| crystal | symmetry | case | experimental value | functional | result |
|---|---|---|---|---|---|
| iron (Fe) | Fm-3m | +1.5% uniaxial strain parallel to [111] | unstrained Fe (α, Im-3m): Sommerfeld coefficient = 4.98 mJ/(mol K²) (low-temperature specific heat) | PBEsol+DMFT | Sommerfeld coefficient γ 7.519 mJ/(mol K²) |
| Ag₂PdP₂O₇ | C2/c | - | - | r2SCAN meta-GGA | constant-volume heat capacity (Cv, 50 K) 62 J/(mol K); constant-volume heat capacity (Cv, 100 K) 109 J/(mol K); constant-volume heat capacity (Cv, 200 K) 170 J/(mol K); constant-volume heat capacity (Cv, 298 K) 209 J/(mol K); constant-volume heat capacity (Cv, 600 K) 264 J/(mol K); constant-volume heat capacity (Cv, 1000 K) 284 J/(mol K) |
| Y₂NbRh₅Ga₂ | P4/mbm | - | - | r2SCAN meta-GGA | E_above_hull 22 meV atom⁻¹; cohesive energy per atom 5.55 eV atom⁻¹; N(EF) 0.37 per eV per atom; band value of the electronic specific heat coefficient 8.8 mJ/(mol K²); volumetric mass density 9.10 g/cm3 |
| Hf₅Sn₃Se | P6₃/mcm | - | - | r2SCAN meta-GGA | E_above_hull 0.0 meV atom⁻¹; cohesive energy per atom 5.56 eV atom⁻¹; N(EF) 0.32 per eV per atom; band value of the electronic specific heat coefficient 6.84 mJ/(mol K²); volumetric mass density 11.74 g/cm3; spin-orbit-corrected formation energy per atom -0.660 eV atom⁻¹ |
| FeTi₂Ga₂ | P4/mbm | (001) biaxial strain, ε = -3% | - | PBEsol+DMFT | Sommerfeld coefficient γ 20.025 mJ/(mol K²) |
| Sr₄Rh₂Au₂CN | I4/mmm | - | - | PBEsol+DMFT | Sommerfeld coefficient γ 7.47 mJ/(mol K²) |
| Mn(H₂PO₂)₂ | R-3 | - | - | r2SCAN meta-GGA | constant-volume heat capacity (Cv, 50 K) 43 J/(mol K); constant-volume heat capacity (Cv, 100 K) 82 J/(mol K); constant-volume heat capacity (Cv, 200 K) 120 J/(mol K); constant-volume heat capacity (Cv, 298 K) 146 J/(mol K); constant-volume heat capacity (Cv, 600 K) 202 J/(mol K); constant-volume heat capacity (Cv, 1000 K) 236 J/(mol K) |
| ordered Mg₀.₅Zn₀.₅O | P3m1 | - | - | r2SCAN, quasi-harmonic to first order, at constant pressure, with the electrons' part, if any | r2SCAN isobaric heat capacity at room temperature 38.4 J/(mol K) |
| Ca₂Rh₄ZnGe₃ | P-4m2 | - | - | r2SCAN meta-GGA | E_above_hull 11 meV atom⁻¹; cohesive energy per atom 4.67 eV atom⁻¹; N(EF) 0.38 per eV per atom; band value of the electronic specific heat coefficient 9.0 mJ/(mol K²); volumetric mass density 7.27 g/cm3 |
| Hf₃Ni₂Pd₂As₄ | Pm | - | - | r2SCAN meta-GGA | E_above_hull 22 meV atom⁻¹; cohesive energy per atom 5.18 eV atom⁻¹; N(EF) 0.08 per eV per atom; band value of the electronic specific heat coefficient 2.1 mJ/(mol K²); volumetric mass density 10.35 g/cm3; spin-orbit-corrected formation energy per atom -0.803 eV atom⁻¹ |
| Ra₂Zr₆N₉ | P-31m | - | - | r2SCAN, harmonic, at constant volume | r²SCAN-calculated harmonic lattice heat capacity Cv at 298 K 338 J/(mol K) |
| MgAg3In | P21/c | - | - | r2SCAN meta-GGA | E_above_hull 53 meV atom⁻¹; cohesive energy per atom 2.62 eV atom⁻¹; N(EF) 0.31 per eV per atom; band value of the electronic specific heat coefficient 3.60 mJ/(mol K²); volumetric mass density 8.13 g/cm3 |